First-principles data

heazlewoodite (trinickel disulfide), (101̄1) surface, top layer NiS, then Ni by r2SCAN meta-GGA → mean in-plane tensile surface stress 1.1 N/m